crystal; symmetry; method; result
SnGeO4; Cmcm, no. 63; r2SCAN+rVV10; "conventional cell volume 292.3 Å³; number of atoms in the cell 24"
HfO2; P4_2/nmc, no. 137; SevenNet-0 (machine-learned potential); "unit-cell volume (Z = 2) 67.68 Å³; volume per atom 11.28 Å³"
CdZn3S3Te; Imm2, no. 44; HSE06; "cell volume 749.7 Å³; number of formula units Z 4"
YMgAg; P-62m; r2SCAN; "cell volume V 211.4 Å³; number of formula units Z 3; volume per atom 23.49 Å³"
MgAgAs-type LuNiSb; -; PET-OMAD-S (machine-learned potential); volume of the conventional unit cell (Z = 4) 238.6 Å³
K4AuI2Cl; P2/m, no. 10; r2SCAN; "conventional cell volume (8 atoms) 313.4 Å³; volume per atom 39.17 Å³"
Sr2MgSb2; Cmc21; AM05; "volume of the conventional unit cell 669.8 Å³; number of atoms in the cell 20"
Ti3W4; Fmm2; PBEsol; volume of the conventional unit cell (28 atoms) 443.4 Å³
CaTaB4; Pbam, no. 55; r2SCAN; "cell volume 265.0 Å³; number of formula units Z 4; volume per atom 11.04 Å³"
BiIn2SbTe6; Cm, no. 8; PET-OMat-S+D3(BJ) (machine-learned potential); unit cell volume (Z = 2) 621.5 Å³
rock-salt BeSe; -; PBEsol; "conventional cell volume (Z = 4) 115.8 Å³; volume per atom 14.48 Å³"
monoclinic AlNbO4; C2/m; SevenNet-l3i5 (machine-learned potential); volume of the unit cell (24 atoms) 293.6 Å³
Pb2HfSnO6; Pmm2, no. 25; MACE-MPA-0+D3(BJ) (machine-learned potential); cell volume (Z = 1) 141.1 Å³
Co4NiIrCu2; P2/m; r2SCAN; "volume of the conventional unit cell (Z = 1) 92.89 Å³; volume per atom 11.61 Å³"
GeS2; R-3m, no. 166; r2SCAN+rVV10; unit cell volume (hexagonal axes, 27 atoms) 535.4 Å³
AuBiF4; I4_1/amd, no. 141; PBEsol; "conventional cell volume 368.3 Å³; number of atoms in the cell 24; volume per atom 15.35 Å³"
Lu3Mn2CoSn6; Cmmm, no. 65; PBE; "unit cell volume 1014 Å³; number of atoms in the cell 48"
Pb2Sn2SSe3; C2/m, no. 12; vdW-DF3-opt1; "cell volume 432.2 Å³; number of atoms in the cell 16"
SrIr2BP; I4mm, no. 107; r2SCAN+rVV10; unit cell volume (Z = 2) 170.0 Å³
CuAl2-type CuIn2; -; LDA; "unit cell volume (Z = 4) 221.5 Å³; volume per atom 18.46 Å³"
CsRu(NH3)6(ClO4)2Cl2; R-3, no. 148; r2SCAN+rVV10; "volume of the unit cell (hexagonal axes) 1236 Å³; number of atoms in the cell 114"
Cs2KCo3Se6; C2/m, no. 12; PBEsol+U; "unit cell volume 535.1 Å³; number of atoms in the cell 24"
Ga2GeTe; I-42d, no. 122; PBEsol; cell volume V (Z = 4) 420.2 Å³
Ca2Cu3ZnGe4; P-4m2, no. 115; r2SCAN; "unit cell volume 175.7 Å³; number of formula units Z 1"
LaGaAs2; Cmc21; r2SCAN; "volume of the unit cell (Z = 4) 430.6 Å³; volume per atom 26.91 Å³"
Ag2Cd; I4/mmm, no. 139; PET-OMAD-S (machine-learned potential); "volume of the conventional unit cell 105.7 Å³; number of atoms in the cell 6"
NbFeGa; P-62m, no. 189; r2SCAN; "unit-cell volume 130.4 Å³; number of atoms in the cell 9; volume per atom 14.49 Å³"
SrYIr4C4; F222, no. 22; PET-MAD-S 1.6 (machine-learned potential); "cell volume 574.8 Å³; number of formula units Z 4"
Y3HgInCl12; C2/m, no. 12; r2SCAN+rVV10; "conventional cell volume 1690 Å³; number of formula units Z 4"
Pt2CdGa; P4/mmm, no. 123; r2SCAN; unit-cell volume (Z = 1) 63.41 Å³
Sn7Ge24TcTe32; R3m, no. 160; r2SCAN+rVV10; "unit cell volume (hexagonal axes) 5414 Å³; number of formula units Z 3"
CaNiGe; P2_1/c, no. 14; revTPSS; volume of the conventional unit cell (12 atoms) 225.8 Å³